Computed values

| Compound | Symmetry | Theory | Result |
|---|---|---|---|
| TmHfS | Pnma | r2SCAN | unit cell volume (Z = 4) 260.2 Å³ |
| LuGaO3 | P63cm | r2SCAN0 | volume of the unit cell 349.5 Å³; number of formula units Z 6; volume per atom 11.65 Å³ |